Computed values

compound  symmetry  theory  result
tetragonal potassium fluoride K₃₅F₃₉  I4/mmm  r2SCAN+rVV10  volume of the conventional unit cell (148 atoms) 2705 Å³; volume per atom 18.28 Å³
monoclinic sodium lithium cadmium oxide NaLiCdO₂  C2/m  GGA-PBEsol  volume of the conventional unit cell 258.9 Å³; number of atoms in the cell 20
rhombohedral Ag₂PbGeCl₆  R3  MACE-MPA-0 (machine-learned potential)  volume of the conventional unit cell (hexagonal axes, Z = 3) 868.3 Å³
rhombohedral francium yttrium sulfide FrYS₂  R-3m  GGA-PBEsol  volume of the conventional unit cell (hexagonal axes) 344.1 Å³; number of atoms in the cell 12
orthorhombic potassium barium mercury antimonide K₂BaHgSb₂  Pmc2₁  r2SCAN+rVV10  volume of the conventional unit cell 420.5 Å³; number of atoms in the cell 12
monoclinic Sn₂HfGeSi₂N₈  Cm  GGA-PBEsol  volume of the conventional unit cell (28 atoms) 308.6 Å³
cubic Ti-Zn-Al compound Ti₆ZnAl  Pm-3  GGA-PBEsol  volume of the conventional unit cell 126.3 Å³; number of atoms in the cell 8
tetragonal thallium lithium iridium chloride Tl₂LiIrCl₆  I4/m  SG4  volume of the conventional unit cell 463.5 Å³; number of formula units Z 2
tetragonal Rh-Cd compound Rh₅Cd  P4/mmm  PET-OMAD-S (machine-learned potential)  volume of the conventional unit cell 85.56 Å³; number of formula units Z 1
cubic calcium thorium nitride CaTh₃N₄  Pm-3m  r2SCAN+rVV10  volume of the conventional unit cell (Z = 1) 133.4 Å³
monoclinic In₂PSb  C2/m  HSE06 hybrid DFT  volume of the conventional unit cell 193.6 Å³; number of formula units Z 2
orthorhombic In₃GaP₃As  Ima2  GGA-PBE  volume of the conventional unit cell 822.4 Å³; number of formula units Z 4; volume per atom 25.70 Å³
hafnium indium carbide MAX phase  -  HISS  volume of the conventional unit cell 139.9 Å³; number of formula units Z 2; volume per atom 17.49 Å³
Cu4Si2SeSTe4  Cm  GGA-PBEsol  volume of the conventional unit cell 550.3 Å³; number of formula units Z 2; volume per atom 22.93 Å³
monoclinic lanthanum lutetium oxide La₂Lu₄O₉  C2/m  GGA-PBE  volume of the conventional unit cell 430.8 Å³; number of atoms in the cell 30
Li2TaO3  C2/c  r2SCAN meta-GGA  volume of the conventional unit cell (Z = 4) 217.4 Å³